DFT results

[MACE-MPA-0 (machine-learned potential)] InAl3N2As2 (space group P3m1, trigonal): unit cell volume (8 atoms) = 142.2 Å³, volume per atom = 17.78 Å³
[DFT-PBEsol] MgBeSe2 (space group P3m1, trigonal): unit cell volume = 85.29 Å³, number of atoms in the cell = 4
[EAM (force field)] Fe6CoPt (space group P4/mmm, tetragonal): volume of the conventional unit cell (8 atoms) = 91.97 Å³
[PET-OMAD-S+D3(BJ) (machine-learned potential)] demicheleite-(I) (bismuth sulfoiodide) (space group Pnma, orthorhombic): cell volume V = 326.9 Å³, number of atoms in the cell = 12
[MACE-MPA-0 (machine-learned potential)] Li3CeBi2 (space group P-3m1, trigonal): unit cell volume (Z = 1) = 143.1 Å³, volume per atom = 23.86 Å³
[DFT-r2SCAN] HfZr2Ni4Ge2Si2 (space group Immm, orthorhombic): volume of the conventional unit cell = 317.6 Å³, number of atoms in the cell = 22, volume per atom = 14.44 Å³
[DFT-PBEsol] CoNiAu2Sn4 (space group C2/m, monoclinic): unit cell volume = 305.1 Å³, number of formula units Z = 2
[DFT-r2SCAN] Co2IrSn (space group P-3, trigonal): unit cell volume (Z = 8) = 488.6 Å³
[SevenNet-l3i5 (machine-learned potential)] CoPtPdZn (space group Pmm2): volume of the conventional unit cell = 57.07 Å³, number of atoms in the cell = 4
[DFT-r2SCAN] TiZrSn2P2 (space group P4mm, tetragonal): volume of the conventional unit cell (6 atoms) = 119.8 Å³, volume per atom = 19.97 Å³
[PET-OMAD-S (machine-learned potential)] Nb6Mo (space group R-3, rhombohedral): volume of the conventional unit cell (hexagonal axes, 21 atoms) = 360.8 Å³, volume per atom = 17.18 Å³
[DFT-PBE] Fe7Co6Ni (space group P2/m, monoclinic): unit cell volume (14 atoms) = 161.5 Å³
[r²SCAN+D3(BJ)] LiGaC (space group F-43m, cubic): volume of the conventional unit cell = 121.7 Å³, number of atoms in the cell = 12
[DFT-r2SCAN] Sc4CNS2 (space group P-3m1): volume of the unit cell (Z = 1) = 118.7 Å³, volume per atom = 14.84 Å³
[DFT-r2SCAN] RaSc8As4Se6 (space group P2/m): unit cell volume = 454.3 Å³, number of atoms in the cell = 19
[PET-OMat-S (machine-learned potential)] Y2MnFeO6 (space group Fm-3m, cubic): cell volume V (Z = 4) = 441.9 Å³